compound, space group, case, theory, result
GdIrSn intermetallic, "P-62m, hexagonal", -, r2SCAN+rVV10, G 43 GPa; modulus of elasticity 115 GPa
copper vanadium oxide (Cu2V4O11), "C2/m, monoclinic", -, DFT (r2SCAN), atomic volume 11.8 Å3/atom
Ba2PbWO6, R-3, -, hybrid DFT (HSE06), calculated smallest valence-to-conduction band separation at the same k-point 3.02 eV
LiIn3 intermetallic, "P6_3/mmc, hexagonal", -, DFT (r2SCAN), D_calc 6.28 g/cm³; E_compound − E_competing phases 18 meV/atom; cohesion energy 2.37 eV/atom; density of states at the Fermi level 0.40 per eV per atom
RbO3Br, R3m, -, GLLB-SC, calculated band gap 6.10 eV
cubic CdO2, -, -, r2SCAN+rVV10, D_calc 6.47 g/cm³; E_compound − E_competing phases 176 meV/atom; cohesion energy 3.06 eV/atom
Fe8Si3O16, P1, -, r2SCAN+U, magnetic moment per atom 0.07 μ_B/atom
lutetium scandium lead telluride (Lu3ScPb2Te2), "R-3m, rhombohedral", -, DFT (r2SCAN), formation energy from the elements -0.97 eV/atom
Pb2CdO2I2, C2/m, -, DFT (r2SCAN), electronic dielectric constant 5.78
PbSnSe2Te, "R3m, rhombohedral", "2D sheet, 2L", rVV10, cleavage energy E_cl 0.54 J/m²
vanadium chromium iridium silicide (V3Cr2IrSi2), "Pmm2, orthorhombic", NM calculation, DFT (r2SCAN), atomic volume 12.3 Å3/atom
CuAlHf2O6, R3, -, BLYP, atomic volume 11.6 Å3/atom
palladium bismuth sulfide (Pd3Bi2S2), "I2_13, cubic", -, DFT (r2SCAN), magnetic moment per atom 0.00 μ_B/atom
magnesium zinc oxide (Mg2ZnO3), "P-3m1, trigonal", uniaxial strain ε = -2.4% along [0001], PBE0, calculated band gap 5.56 eV
Y2CO, "I4_1/amd, tetragonal", -, DFT (r2SCAN), D_calc 5.61 g/cm³; E_compound − E_competing phases -56 meV/atom; cohesion energy 6.64 eV/atom; density of states at the Fermi level 0.03 per eV per atom
TmPtGa intermetallic, "Pnma, orthorhombic", -, "PBEsol, harmonic", "highest phonon frequency calculated with PBEsol 214 cm-1; GGA-PBEsol frequency of the leading phonon instability (negative, 0 if absent) 0 cm-1; PBEsol frequency of the lowest zone-center optical mode (imaginary given as negative) 46 cm-1; mean vibration frequency ⟨ω⟩ of platinum atoms with the PBEsol functional 97 cm-1; PBEsol rms displacement of Pt along one axis at 298 K 0.083 angstrom; PBEsol rms displacement of Pt along one axis at 0 K 0.0324 angstrom"